Calculated properties

Y2Zr2O5S2 [I4/mmm] by DFT-HSE06 -> calculated bandgap energy 3.38 eV
Ge₀.₅Sn₀.₅S [Pnma, no. 62], random solid solution by DFT-HSE06 -> calculated bandgap energy 1.48 eV
Ag3Zn [Pm-3m], on the lattice of Ag3Hg by DFT-HSE06 -> calculated bandgap energy 0.00 eV
PaO₄B [P1̄, no. 2] by DFT-r2SCAN -> calculated bandgap energy 2.67 eV